[r2SCAN+rVV10 with HSE06 band edges] zirconium molybdenum oxide (ZrMo2O8) (No. 12), Co incorporated on the Zr sublattice, in the growth that favours it most (remark: further charges may be stable): midgap formation energy = 1.95 eV
[r2SCAN+rVV10 with HSE06 band edges] BiSiSe3 (No. 148), missing Bi atom, in the growth that favours it most (remark: further charges may be stable): midgap formation energy = 0.73 eV